First-principles data

GdBi3O4Cl4 (space group Pmm2) | r2SCAN+rVV10 | maximum local moment m_max 6.88 Bohr magnetons | spontaneous magnetization 0.00 T | energy of the lowest non-ferromagnetic order relative to the ferromagnetic state -1 meV per magnetic atom
NaLiSn2Cl6 (space group R3) | DFT-r2SCAN | V/N 28.1 Å3/atom
potassium metaaluminate (space group I-42d) | DFT-r2SCAN | mass density 2.84 g/cm3 | decomposition energy (negative if stable) -146 meV per atom | crystal binding energy relative to isolated atoms 5.34 eV per atom
In5GaAs2P4 (space group P1) | PET-OMAD-S (machine-learned potential) | E_f -0.22 eV per atom